First-principles data

compound & symmetry & case & experimental value & theory & remark & result \\
\hline
glauberite Na$_2$Ca(SO$_4$)$_2$ & - & - & refractive index 1.535 (glauberite, single crystal, at 589 nm, optically anisotropic), size of the birefringence 0.021 (glauberite, single crystal, at 589 nm) & DFT (r2SCAN) & - & electronic permittivity 2.37; ionic permittivity 4.77; refractive index 1.54; birefringence 0.027; reflectance below the gap 0.045; electronic polarisability 12.3 Å³ per formula unit \\
BiPS$_4$ & No. 73 & - & - & hybrid DFT (HSE06) & - & electronic permittivity 7.09; refractive index 2.66; birefringence 0.032; reflectance below the gap 0.206; electronic polarisability 22.9 Å³ per formula unit \\
cubic BaSnO3 & Pm-3m & - & electronic permittivity 3.3 (single crystal, 298 K, flux-grown) & DFT (r2SCAN) & - & electronic permittivity 4.35; lowest optical vibration at Γ 132 cm⁻¹; highest vibration at Γ, with the longitudinal shift 710 cm⁻¹ \\
Mg$_2$RuH$_4$ & No. 63 & - & - & DFT (r2SCAN) & - & electronic permittivity 6.00; ionic permittivity 6.98; refractive index 2.45; birefringence 0.384; reflectance below the gap 0.176; electronic polarisability 10.4 Å³ per formula unit \\
K$_2$CdSiTe$_2$Se$_2$ & No. 42 & - & - & r²SCANh & - & electronic permittivity 5.15; lowest optical vibration at Γ 53 cm⁻¹; highest vibration at Γ, with the longitudinal shift 413 cm⁻¹ \\
KNp(SO4)2 & P-1 & - & - & r²SCAN and HSE06 & - & electronic permittivity 2.81; ionic permittivity 5.75; refractive index 1.68; birefringence 0.070; reflectance below the gap 0.064; electronic polarisability 14.3 Å³ per formula unit \\
RbTiO(AsO$_4$) & No. 33 & on the r2SCAN+rVV10 structure & - & DFT (r2SCAN) & - & electronic permittivity 3.60 \\
TlSmTe$_2$ & No. 166 & - & - & r²SCAN and r²SCAN+rVV10 & - & electronic permittivity 9.12; ionic permittivity 11.4; refractive index 3.02; birefringence 0.039; reflectance below the gap 0.252; electronic polarisability 24.4 Å³ per formula unit \\
MnBO$_3$ & No. 15 & - & - & hybrid DFT (HSE06) & - & electronic permittivity 4.40; refractive index 2.10; birefringence 0.339; reflectance below the gap 0.126; electronic polarisability 5.81 Å³ per formula unit \\
BaCu4S3 & Cmcm & - & - & DFT (r2SCAN) & has imaginary modes & electronic permittivity 9.19; ionic permittivity 12.3; refractive index 3.03; birefringence 0.449; reflectance below the gap 0.254; electronic polarisability 25.1 Å³ per formula unit \\
EuB$_3$O$_6$ & No. 15 & - & - & PBEsol+U & - & electronic permittivity 3.44; ionic permittivity 6.40; refractive index 1.85; birefringence 0.091; reflectance below the gap 0.090; electronic polarisability 10.5 Å³ per formula unit \\
Rb$_3$TlCl$_6$ & No. 14 & - & - & hybrid DFT (HSE06) & - & electronic permittivity 2.79; refractive index 1.67; birefringence 0.018; reflectance below the gap 0.063; electronic polarisability 27.3 Å³ per formula unit \\